Simulation summary

Calculations on Gd3BiO7 (Cmcm, No. 63) with DFT (r2SCAN) yield a nearest-neighbour bond length d(Bi–O) of 2.08 Å and a nearest-neighbour bond length d(Gd–O) of 2.25 Å. With HSE06 with spin–orbit coupling, we obtain for holes in Sr2InTaO6 (I4/m) a thermoelectric power at 900 K and a carrier density of 1e+18 cm⁻³ of 893 μV/K, a thermoelectric power at 900 K and a carrier density of 1e+19 cm⁻³ of 695 μV/K, a thermoelectric power at 900 K and a carrier density of 1e+20 cm⁻³ of 496 μV/K and a thermoelectric power at 900 K and a carrier density of 1e+21 cm⁻³ of 299 μV/K. Calculations on p-type carriers in CdAlSbSe (R3m, No. 160) with r2SCAN with spin–orbit coupling (remark: The undoped crystal's own electrons and holes change the coefficient by 10 μV/K or more up to 10¹⁸ per cm³ at 900 K, and the second set's often at heavier doping and lower temperature too. Those values hang on the gap, and on giving electrons and holes the same relaxation time. r2SCAN usually makes a gap too narrow. HSE06 gives these bands a gap of 1.06 eV) yield a maximum power factor per unit relaxation time (PF/τ) at 300 K of 3.2 ×10¹⁰ W/(m K² s), a maximum power factor per unit relaxation time (PF/τ) at 600 K of 10 ×10¹⁰ W/(m K² s) and a maximum power factor per unit relaxation time (PF/τ) at 900 K of 22 ×10¹⁰ W/(m K² s). Calculations on Mn11Ta4O21 (P-3c1, No. 165) with r2SCAN+U yield a shear modulus of 51.3 GPa, an E of 139 GPa, a Poisson's ratio of 0.35, a density ρ of 6.50 g/cm^3, a K of 154 GPa and a universal anisotropy index A^U of 0.31. Calculations on Ca2Te3O8 (P-1, No. 2) with DFT (r2SCAN) yield a convex hull distance ΔE_hull of 18 meV atom⁻¹, a cohesive energy of the solid of 4.48 eV/atom, a density ρ of 4.67 g/cm^3 and an E_form (SOC) of -1.875 eV/atom. Calculations on V5Al (Cmmm, No. 65) with DFT-PBEsol (remark: without LO-TO splitting) yield a highest Γ-point phonon frequency of 390 cm-1. With PBEsol with spin–orbit coupling, we obtain for TiW7 (P4/mmm) a median phonon energy weighted by contribution to the resistivity at 77 K of 20 meV. With r2SCAN with spin–orbit coupling, we obtain for MgGeB2O6 (C2/c, No. 15) a valence-band spin splitting of 0.00 meV, a valence-band spin-splitting strength αv of 0.00 eV Å, a conduction-band spin splitting of 0.00 meV and a k-linear conduction-band spin-splitting coefficient of 0.00 eV Å.